Calculated properties

Nb3Co3GeSi2 (P-6)
functional: DFT-PBEsol
remark: another spin order may be lower
magnetic moment: 1.11 μB/formula unit

Ge3Si2O9 (C2)
functional: r²SCAN+rVV10
magnetic moment: 0.00 μB/formula unit